DFT results

YFeC (space group P42/mmc) by DFT-r2SCAN -> volume scaling exponent of the magnetic moment 0.95, bulk modulus 116 GPa
Ti2PtAgAl2 (space group P-6m2) by DFT-r2SCAN -> volume scaling exponent of the magnetic moment 0.68, bulk modulus 141 GPa
LuZr3 (space group P4/mmm) by PET-OMat-S (machine-learned potential) -> min. optical phonon freq. at Γ (imag. as negative) 65.29 cm-1
LaInS3 (space group Pnma) by DFT-r2SCAN -> u_rms(La) along a at 298 K 0.098 angstrom, rms vibrational amplitude of La in the b direction at 298 K 0.078 angstrom, La c-axis RMS displacement at 298 K 0.093 angstrom, u_rms(In) along a at 298 K 0.098 angstrom, rms vibrational amplitude of In in the b direction at 298 K 0.092 angstrom, In c-axis RMS displacement at 298 K 0.085 angstrom
Ra2ZnGe2O7 (space group P-42_1m) by DFT-r2SCAN -> average Ra Bader charge 1.68 e, average Zn Bader charge 1.34 e, average Ge Bader charge 2.40 e, average O Bader charge -1.36 e
VSbS2 (space group C2/c) by DFT-r2SCAN -> vanadium electric field gradient (V_zz) -4.24 ×10²¹ V/m², asymmetry parameter of the electric field gradient at V 0.52, magnitude of e²qQ/h at the V site 5.33 MHz, highest nuclear quadrupole resonance frequency of vanadium 1.11 MHz, antimony electric field gradient (V_zz) 26.3 ×10²¹ V/m², asymmetry parameter of the electric field gradient at Sb 0.07
La3SnO (space group C2/m) by r2SCAN+rVV10 -> unscreened Drude plasma energy 2.70 eV, lowest unscreened intraband plasma energy over electric-field directions 2.47 eV, energy of the lowest-lying plasmon 8.19 eV, solar energy absorption of an opaque layer 48 %, light transmittance τ_v of a 10 nm layer 31 %, spectral width of the indefinite-permittivity range 0.00 eV
ZnSnP2 (space group P-4m2) by G0W0@r2SCAN -> theoretical difference between the direct and fundamental G0W0 band gaps without excitonic effects 0.02 eV
BaSrCaAu2 (space group C2/m) by DFT-r2SCAN -> Fermi-level DOS projected onto Ba 5d orbitals (per eV per Ba atom) 0.64, Fermi-level DOS projected onto Sr 4d orbitals (per eV per Sr atom) 0.50, Fermi-level DOS projected onto Ca 3d orbitals (per eV per Ca atom) 0.36, Fermi-level DOS projected onto Au 5d orbitals (per eV per Au atom) 0.023
ZrNiRhZn (space group I-4m2) by DFT-r2SCAN -> Re ε_r at 633 nm wavelength 1.7, imaginary permittivity ε″ at 633 nm 20
LiBaP (space group P6_3/mmc), holes by r2SCAN + SOC -> (PF/τ)_max (300 K, abs(S) ≥ 100 μV/K) 6.9 ×10¹⁰ W/(m K² s)
Sr(H2PO2)2 (strontium hypophosphite) (space group C2/c), holes by r2SCAN + SOC -> S (600 K, doping 1e+18 cm⁻³) 788 μV K⁻¹, S (600 K, doping 1e+19 cm⁻³) 590 μV K⁻¹, S (600 K, doping 1e+20 cm⁻³) 392 μV K⁻¹, S (600 K, doping 1e+21 cm⁻³) 198 μV K⁻¹